{"compound": "Ag5BS4", "space_group": "Pmmn", "method": "r2SCAN", "spectral position of the reflectivity minimum [nm]": 400, "R_min at the reflectivity dip [%]": 27}
{"compound": "HgBeS2", "space_group": "I-42d", "method": "AMSET (on r2SCAN's bands)", "photodiode electron mobility μn [cm²/Vs]": 77.5, "hole drift mobility in the photodiode [cm²/Vs]": 13.1}
{"compound": "tetragonal NdMgSn(001) surface", "space_group": "I4/mmm", "system": "terminated by Nd over Sn", "method": "r2SCAN", "tensile surface stress τ averaged over in-plane directions [N/m]": 0.8}
{"compound": "tetragonal B4P3As", "space_group": "I-42m", "system": "uniaxial [001] strain of -3%", "method": "PBEsol", "remark": "without LO-TO splitting", "highest optical phonon frequency at Γ [cm-1]": 820}
{"compound": "monoclinic Y2FeCrO6", "space_group": "P2_1/c", "method": "r2SCAN+U", "n-type DOS effective mass [mₑ]": 3.8, "effective density of states in the conduction band at 300 K [per cm³]": 1.9e+20, "ΔE to next CB (same spin) [eV]": 0.00, "energy separation to the opposite-spin conduction band minimum [eV]": 1.74, "effective mass of holes [mₑ]": 3.9, "DOS effective mass m*_DOS (holes) [mₑ]": 4.5}
{"compound": "monoclinic SrSi7N10", "space_group": "Pc", "system": "N antisite on the Si site (N(Si)), site at 0.65 0.38 0.28, multiplicity 2, Wyckoff letter a", "method": "DD-RSH-CAM", "remark": "further charges may be stable", "(+/0) CTL above the VBM [eV]": 1.86, "(+/0) CTL below the CBM [eV]": 4.48, "(0/−) CTL above the VBM [eV]": 3.30, "(0/−) CTL below the CBM [eV]": 3.03, "(−/2−) CTL above the VBM [eV]": 4.17, "(−/2−) CTL below the CBM [eV]": 2.16}
{"compound": "amorphous Ge8Sb39Te53 (at.%)", "method": "r2SCAN+rVV10", "remark": "a learned potential made the glass", "specific heat capacity in the harmonic approximation at 100 K [kJ/(kg K)]": 0.173, "specific heat capacity in the harmonic approximation at 150 K [kJ/(kg K)]": 0.190, "specific heat capacity in the harmonic approximation at 200 K [kJ/(kg K)]": 0.197, "specific heat capacity in the harmonic approximation at 250 K [kJ/(kg K)]": 0.200, "specific heat capacity in the harmonic approximation at 300 K [kJ/(kg K)]": 0.202, "specific heat capacity in the harmonic approximation at 400 K [kJ/(kg K)]": 0.204}
{"compound": "orthorhombic LaHf4N6", "space_group": "Cmcm", "method": "r2SCAN", "bulk modulus B [GPa]": 221}
{"compound": "MgO (100) on IrO2 (110)", "method": "r2SCAN+rVV10", "remark": "this method missed its lab check", "out-of-plane ε∞ of the film": 3.02}
{"compound": "tetragonal Hg4BeSe5", "space_group": "I-4", "system": "vacant Se site (Va(Se)), Wyckoff position 2c at (0, 0.5, 0.25)", "method": "DD-RSH-CAM", "remark": "further charges may be stable", "(2+/+) CTL above the VBM [eV]": 0.77, "(2+/+) CTL below the CBM [eV]": 0.00, "(+/0) CTL above the VBM [eV]": 0.77, "(+/0) CTL below the CBM [eV]": 0.00}
{"compound": "Li5Ca7Sn11", "space_group": "Cmcm", "system": "119Sn Mössbauer spectrum", "method": "r2SCAN", "mean isomer shift δ with respect to CaSnO3 or SnO2 [mm/s]": 2.06}
{"compound": "orthorhombic KNbWO6", "space_group": "Ima2", "method": "G₀W₀@r2SCAN (with r2SCAN's spin-orbit coupling added)", "computed lowest direct energy gap at the G0W0 level including spin–orbit interaction [eV]": 4.81, "computed ΔEg (direct minus fundamental, SOC-corrected G0W0) [eV]": 0.00}
{"compound": "trigonal CdSe (cadmium selenide)", "space_group": "P3_221", "method": "Boltzmann transport with scattering in proportion to the density of states (r2SCAN's bands fitted to HSE06's, with spin-orbit coupling)", "Seebeck coefficient at 600 K and a hole concentration of 10²¹ cm⁻³ with a scattering rate proportional to the density of states [μV/K]": 77}
{"compound": "monoclinic Hf2W2C3", "space_group": "C2/m", "method": "r2SCAN", "unscreened Drude ħω_p [eV]": 4.31, "smallest eigenvalue of the unscreened plasma frequency tensor [eV]": 3.72, "energy of the lowest plasmon mode [eV]": 22.96, "αs (opaque sample) [%]": 48, "luminous transmittance T_lum for a 10 nm thin film [%]": 29, "spectral width of the hyperbolic regime [eV]": 0.00}
{"compound": "orthorhombic Y2MnSbO7", "space_group": "Imma", "method": "r2SCAN+U shifted to the HSE06 gap", "long-wavelength limit of the optical refractive index n∞": 2.01, "electronic part of the relative permittivity (εel)": 4.06, "refractive index at a wavelength of 589 nm": 2.08, "long-wavelength Δn": 0.126, "birefringence at 589 nm": 0.140, "optical absorption edge at 1 μm⁻¹ (direct transitions only) [eV]": 2.53}
{"compound": "triclinic C10H10O4S2", "space_group": "P-1", "method": "TPSSh", "computed band gap Eg [eV]": 3.73}
{"compound": "Rb2AgBrF8", "space_group": "Immm", "method": "r2SCAN", "shortest Ag–F bond length [Å]": 1.92, "shortest Br–F bond length [Å]": 1.92, "shortest Rb–F bond length [Å]": 2.78}
{"compound": "CaLaYCu6", "space_group": "P6/mmm", "method": "PET-OMat-S (machine-learned potential)", "c44 [GPa]": 21.94, "Poisson's ratio (Voigt–Reuss–Hill average)": 0.364, "longitudinal sound velocity vl (polycrystalline) [km s⁻¹]": 3.827, "polycrystalline shear wave velocity [km s⁻¹]": 1.767, "Debye temperature (elastic) [K]": 220.0}
{"compound": "rhombohedral LiAuF2", "space_group": "R-3m", "method": "HSE06", "highest Γ-point phonon frequency of the simulation cell [cm-1]": 503.8}
{"compound": "ZrMoO4", "space_group": "I41/amd", "method": "r2SCAN+U", "zirconium electric field gradient (Vzz) [×10²¹ V/m²]": 1.42, "quadrupole asymmetry parameter for zirconium": 0.00, "Zr quadrupolar coupling magnitude [MHz]": 6.04, "Zr NQR frequency ν_NQR (highest line) [MHz]": 1.81, "molybdenum electric field gradient (Vzz) [×10²¹ V/m²]": -1.70, "quadrupole asymmetry parameter for molybdenum": 0.00}
{"compound": "NaMnO2", "space_group": "P-1", "method": "PBEsol", "computed band gap Eg [eV]": 1.30}
{"compound": "Ga6As4O15", "space_group": "P63mc", "method": "r2SCAN", "computed band gap Eg [eV]": 3.64}
{"compound": "orthorhombic Rh3PdGa4", "space_group": "Pmmm", "method": "r2SCAN", "volume [Å^3/atom]": 13.8}
{"compound": "monoclinic TiVO4", "space_group": "Cm", "system": "evaluated at temperature T = 600 K", "method": "r2SCAN+U", "lattice thermal conductivity along the a axis within a single 100 nm grain [W m⁻¹ K⁻¹]": 3.3, "lattice thermal conductivity along the b axis within a single 100 nm grain [W m⁻¹ K⁻¹]": 5.6, "single-grain lattice thermal conductivity κl (c axis, 100 nm grain) [W m⁻¹ K⁻¹]": 6.2}
{"compound": "BaHoCo4O7", "space_group": "Cmc21", "method": "HSE06", "remark": "4f levels left out", "computed direct band gap [eV]": 2.16}
{"compound": "monoclinic PtAgAu2", "space_group": "Cm", "method": "r2SCAN", "reflectance at a wavelength of 450 nm [%]": 53, "reflectance at a wavelength of 550 nm [%]": 57, "reflectance at a wavelength of 633 nm [%]": 62, "reflectance at a wavelength of 650 nm [%]": 63}
{"compound": "AlAsSb (50% Sb)/InAlAs (56.25% In) heterojunction, pseudomorphic on InP(001)", "method": "HSE06 + spin-orbit coupling", "conduction band offset Ec(second layer) − Ec(first layer) [eV]": -0.479, "valence band offset Ev(first layer) − Ev(second layer) [eV]": 0.206, "computed band gap of the first layer [eV]": 1.566, "computed band gap of the second layer [eV]": 1.293}
{"compound": "La2Rh2Ag", "space_group": "P4/mbm", "method": "r2SCAN", "lanthanum electric field gradient (Vzz) [×10²¹ V/m²]": -9.37, "quadrupole asymmetry parameter for lanthanum": 0.64, "La quadrupolar coupling magnitude [MHz]": 46.7, "La NQR frequency ν_NQR (highest line) [MHz]": 9.58, "rhodium electric field gradient (Vzz) [×10²¹ V/m²]": 10.9, "quadrupole asymmetry parameter for rhodium": 0.28}
{"compound": "tetragonal Ba2Cu2Cm2Ti2O11", "space_group": "P4/mmm", "method": "r2SCAN shifted to the HSE06 gap", "long-wavelength limit of the optical refractive index n∞": 2.29, "electronic part of the relative permittivity (εel)": 5.26, "refractive index at a wavelength of 589 nm": 2.43, "long-wavelength Δn": 0.217, "birefringence at 589 nm": 0.337, "optical absorption edge at 1 μm⁻¹ (direct transitions only) [eV]": 2.71}
{"compound": "monoclinic Cd4HgS4Te", "space_group": "Cm", "system": "biaxially strained by -1.6% in the (001) plane", "method": "LDA", "computed band gap Eg [eV]": 0.00}
{"compound": "cubic Sr2ScNbO6", "space_group": "Fm-3m", "system": "in the unit cell of Sr2AlNbO6", "method": "PBEsol", "wavenumber of the lowest-lying optical phonon at the Brillouin zone centre (negative if imaginary) [cm-1]": -207.1, "average ε∞": 4.969, "long-wavelength index of refraction (isotropic average)": 2.229, "birefringence (ne − no)": 0.000}
{"compound": "monoclinic C7H8N4S", "space_group": "P2_1", "method": "LDA", "remark": "doubtful", "electron band mass [mₑ]": 6.42}